Calculated properties

| Crystal | Space group | Functional | Conventional cell volume (64 atoms) [Å³] |
|---|---|---|---|
| CrHg11Mg4S16 | I-42m | r2SCAN+rVV10 | 1559 |